| crystal | space group | theory | result |
|---|---|---|---|
| Pd6Au5In | Immm | PBEsol | unit cell volume 382.0 Å³; number of formula units Z 2; volume per atom 15.91 Å³ |
| HfV2Ru5Ge2 | R-3m | r²SCAN | unit cell volume (hexagonal axes) 421.2 Å³; number of atoms in the cell 30; volume per atom 14.04 Å³ |